DFT results

compound; symmetry; method; direction-averaged ρλ [10⁻¹⁶ Ω m²]; in-plane ρ_0 × λ (⊥ c) [10⁻¹⁶ Ω m²]; product of resistivity and electron mean free path along the c direction [10⁻¹⁶ Ω m²]; Poisson's ratio (Voigt–Reuss–Hill average); longitudinal sound speed in the polycrystalline material [km s⁻¹]; transverse wave speed c_T in a polycrystalline solid [km s⁻¹]
trigonal WMoCSi; P3m1; PBEsol; 15.44; 19.09; 11.17; 0.253; 6.917; 3.979
trigonal Ag2CuRu intermetallic; P3m1; PBEsol; 8.373; 7.209; 12.36; 0.353; 4.732; 2.255
trigonal MoNbSi (molybdenum niobium silicide); P3m1; r2SCAN; 8.608; 8.386; 9.087; 0.373; 5.759; 2.594
tetragonal NbMo2 intermetallic; I4/mmm; PBEsol; 7.986; 7.604; 8.880; 0.315; 6.266; 3.257
LiAgGe; P63/mmc; r2SCAN; 11.51; 13.41; 8.970; 0.353; 3.872; 1.843